First-principles data

DFT (r2SCAN) run on cubic calcium rhodium antimonide (Ca₄Rh₇Sb₆) (Im3̄m, No. 229) finished: crystallographic density Dx = 8.00 g/cm³, formation energy ΔEcp relative to the most competing phases = -40 meV atom⁻¹, cohesive energy = 4.46 eV per atom, DOS at EF = 0.38 per eV per atom
DFT (r2SCAN) run on tetragonal MnOsAl₃ intermetallic (P4/mmm, No. 123) finished: crystallographic density Dx = 7.83 g/cm³, formation energy ΔEcp relative to the most competing phases = 119 meV atom⁻¹, cohesive energy = 4.82 eV per atom, DOS at EF = 0.29 per eV per atom
r2SCAN+rVV10 run on amorphous Hf52Mg30Ta18 oxide (remark: a learned potential made the glass) finished: dens. = 7.975 g/cm³, Young's modulus = 139.686 GPa, average number of nearest neighbors per cation = 5.953, average nearest-neighbor bond length = 2.068 Å, energy of formation from the elements = -3.417 eV per atom
DFT (r2SCAN) run on SrYAuS3 (Cmcm) finished: crystallographic density Dx = 5.680 g/cm³, average nearest-neighbor distance ⟨dNN⟩ = 2.618 Å, a-axis length = 4.013 Å, b-axis length = 13.27 Å, c-axis length = 10.31 Å, avg. NN distance at the Au site (4 neighbors) = 2.515 Å
DFT (r2SCAN) run on Au2InAl (P21/m) finished: crystallographic density Dx = 11.71 g/cm³, formation energy ΔEcp relative to the most competing phases = 33 meV atom⁻¹, cohesive energy = 3.52 eV per atom, DOS at EF = 0.25 per eV per atom
DFT-PBEsol run on tetragonal SrEu₃Mg₄ intermetallic (P4/mmm, No. 123) finished: crystallographic density Dx = 4.184 g/cm³, average nearest-neighbor distance ⟨dNN⟩ = 3.439 Å, a-axis length = 5.643 Å, c-axis length = 7.985 Å, avg. NN distance at the Eu site (8 neighbors) = 3.445 Å
HSE06+D3 run on triclinic C₁₀H₆Se₂ (P1̄, No. 2) finished: crystallographic density Dx = 2.141 g/cm³, average nearest-neighbor distance ⟨dNN⟩ = 1.237 Å, a-axis length = 5.769 Å, b-axis length = 7.914 Å, c-axis length = 9.973 Å, avg. NN distance at the Se site (2 neighbors) = 1.874 Å
r2SCAN+rVV10 run on melt-quenched amorphous Al-Si-O-N (cation ratio Al:Si = 56:44, N/(N+O) = 0.36) (remark: a learned potential made the glass) finished: dens. = 2.971 g/cm³, Young's modulus = 171.125 GPa, average number of nearest neighbors per cation = 4.212, average nearest-neighbor bond length = 1.775 Å, energy of formation from the elements = -2.348 eV per atom
DFT (r2SCAN) run on Mn22RuB6 (Cm) finished: crystallographic density Dx = 6.96 g/cm³, formation energy ΔEcp relative to the most competing phases = 53 meV atom⁻¹, cohesive energy = 4.11 eV per atom, DOS at EF = 0.44 per eV per atom
r2SCAN+rVV10 run on Li2CuP (P63/mmc) finished: crystallographic density Dx = 3.39 g/cm³, formation energy ΔEcp relative to the most competing phases = -50 meV atom⁻¹, cohesive energy = 3.36 eV per atom, DOS at EF = 0.09 per eV per atom
a learned potential run on amorphous Si61Al39 oxynitride with 28% N finished: dens. = 2.700 g/cm³, number of atoms per unit volume = 80.624 atoms/nm³, coordination number averaged over all cations = 4.101
optB86b-vdW run on InAsTe3 (R3m) finished: crystallographic density Dx = 6.48 g/cm³, formation energy ΔEcp relative to the most competing phases = 21 meV atom⁻¹
r2SCAN+rVV10 run on orthorhombic Be₃SiAs₂Se₂ (Pmc2₁, No. 26) finished: crystallographic density Dx = 4.19 g/cm³, formation energy ΔEcp relative to the most competing phases = 20 meV atom⁻¹, cohesive energy = 4.10 eV per atom
DFT (r2SCAN) run on cubic Ag₇Cd intermetallic (Fm3̄m, No. 225) finished: crystallographic density Dx = 10.23 g/cm³, formation energy ΔEcp relative to the most competing phases = 3 meV atom⁻¹, cohesive energy = 2.67 eV per atom, DOS at EF = 0.31 per eV per atom
r2SCAN+rVV10 run on monoclinic samarium molybdenum carbide (Sm₂Mo₂C₃) (C2/m, No. 12) finished: crystallographic density Dx = 8.11 g/cm³, formation energy ΔEcp relative to the most competing phases = 14 meV atom⁻¹, DOS at EF = 0.43 per eV per atom
DFT (r2SCAN) run on rhombohedral Ti₂AsTe₂ (R3̄m, No. 166) finished: crystallographic density Dx = 5.91 g/cm³, formation energy ΔEcp relative to the most competing phases = -3 meV atom⁻¹, cohesive energy = 4.28 eV per atom, DOS at EF = 0.45 per eV per atom
r2SCAN+rVV10 run on AuVSe3 (P21/m) finished: crystallographic density Dx = 7.29 g/cm³, formation energy ΔEcp relative to the most competing phases = 20 meV atom⁻¹, cohesive energy = 3.90 eV per atom, DOS at EF = 0.17 per eV per atom
DFT (r2SCAN) run on As2O5 (P21/c) finished: crystallographic density Dx = 4.78 g/cm³, formation energy ΔEcp relative to the most competing phases = 60 meV atom⁻¹, cohesive energy = 4.00 eV per atom [measured: As2O5 (P212121): cohesive energy = 4.32 eV per atom; As2O5 (phase not stated): density = 4.32 g/cm³ (described as amorphous powder)]
DFT (r2SCAN) run on tetragonal neodymium rhodium phosphide (NdRh₂P₂) (P4/nmm, No. 129) finished: crystallographic density Dx = 8.30 g/cm³, formation energy ΔEcp relative to the most competing phases = 6 meV atom⁻¹, DOS at EF = 0.46 per eV per atom
DFT (r2SCAN) run on tetragonal Mn₂Rh intermetallic (I4/mmm, No. 139) finished: crystallographic density Dx = 8.33 g/cm³, formation energy ΔEcp relative to the most competing phases = -41 meV atom⁻¹, cohesive energy = 4.36 eV per atom, DOS at EF = 0.20 per eV per atom
DFT-PBEsol run on tetragonal ordered W₁.₅Mo₀.₅CuGa₅ (P4/mmm, No. 123) finished: crystallographic density Dx = 10.61 g/cm³, average nearest-neighbor distance ⟨dNN⟩ = 2.627 Å, a-axis length = 5.254 Å, c-axis length = 8.342 Å, avg. NN distance at the Ga site (12 neighbors) = 2.748 Å
DFT (r2SCAN) run on orthorhombic Al₂MoWLiB₂ (Cmcm, No. 63) finished: crystallographic density Dx = 7.13 g/cm³, formation energy ΔEcp relative to the most competing phases = 46 meV atom⁻¹, cohesive energy = 5.29 eV per atom, DOS at EF = 0.32 per eV per atom
DFT (r2SCAN) run on hexagonal In₅C₃As (P6₃mc, No. 186) finished: crystallographic density Dx = 6.582 g/cm³, average nearest-neighbor distance ⟨dNN⟩ = 2.317 Å, a-axis length = 3.845 Å, c-axis length = 27.00 Å, avg. NN distance at the As site (4 neighbors) = 2.569 Å
DFT (r2SCAN) run on monoclinic lead indium sulfide (Pb₆In₁₀S₂₁) (C2/m, No. 12) finished: crystallographic density Dx = 5.99 g/cm³